DFT results

compound, symmetry, case, functional, remark, result
Sn2Cd2AsP3, C2, holes, r2SCAN+SOC, "The undoped crystal's own electrons and holes change the coefficient by 10 μV/K or more up to 10¹⁸ per cm³ at 900 K, and the second set's often at heavier doping and lower temperature too. Those values hang on the gap, and on giving electrons and holes the same relaxation time. r2SCAN usually makes a gap too narrow. HSE06 gives these bands a gap of 0.99 eV", "S (900 K, doping 1e+18 cm⁻³) 261 μV K⁻¹; S (900 K, doping 1e+19 cm⁻³) 461 μV K⁻¹; S (900 K, doping 1e+20 cm⁻³) 280 μV K⁻¹; S (900 K, doping 1e+21 cm⁻³) 123 μV K⁻¹"
VAgOF4, P2_1/c, holes, HSE06+SOC, "The holes are so heavy that they may hop rather than move in bands, which the calculation assumes", "S (900 K, doping 1e+18 cm⁻³) 816 μV K⁻¹; S (900 K, doping 1e+19 cm⁻³) 618 μV K⁻¹; S (900 K, doping 1e+20 cm⁻³) 419 μV K⁻¹; S (900 K, doping 1e+21 cm⁻³) 220 μV K⁻¹"
UK4O5, P-1, holes, HSE06+SOC, "The holes are so heavy that they may hop rather than move in bands, which the calculation assumes", "S (900 K, doping 1e+18 cm⁻³) 832 μV K⁻¹; S (900 K, doping 1e+19 cm⁻³) 634 μV K⁻¹; S (900 K, doping 1e+20 cm⁻³) 435 μV K⁻¹; S (900 K, doping 1e+21 cm⁻³) 233 μV K⁻¹"
SnGe2O6, C2/c, electrons, r2SCAN+SOC, -, "S (900 K, doping 1e+18 cm⁻³) -502 μV K⁻¹; S (900 K, doping 1e+19 cm⁻³) -306 μV K⁻¹; S (900 K, doping 1e+20 cm⁻³) -131 μV K⁻¹"
RuMg2Na2H8, Pbam, n-type conduction, HSE06+SOC, -, "S (900 K, doping 1e+18 cm⁻³) -701 μV K⁻¹; S (900 K, doping 1e+19 cm⁻³) -503 μV K⁻¹; S (900 K, doping 1e+20 cm⁻³) -306 μV K⁻¹; S (900 K, doping 1e+21 cm⁻³) -123 μV K⁻¹"
MoO3, Pc, holes, r2SCAN+SOC, -, "S (900 K, doping 1e+18 cm⁻³) 870 μV K⁻¹; S (900 K, doping 1e+19 cm⁻³) 672 μV K⁻¹; S (900 K, doping 1e+20 cm⁻³) 474 μV K⁻¹; S (900 K, doping 1e+21 cm⁻³) 276 μV K⁻¹"
K2Se3, Cmc21, holes, HSE06+SOC, -, "S (900 K, doping 1e+18 cm⁻³) 752 μV K⁻¹; S (900 K, doping 1e+19 cm⁻³) 564 μV K⁻¹; S (900 K, doping 1e+20 cm⁻³) 366 μV K⁻¹; S (900 K, doping 1e+21 cm⁻³) 172 μV K⁻¹"
Ga3In2As3S3, Pmm2, holes, r2SCAN+SOC, -, "S (900 K, doping 1e+18 cm⁻³) 701 μV K⁻¹; S (900 K, doping 1e+19 cm⁻³) 505 μV K⁻¹; S (900 K, doping 1e+20 cm⁻³) 308 μV K⁻¹; S (900 K, doping 1e+21 cm⁻³) 118 μV K⁻¹"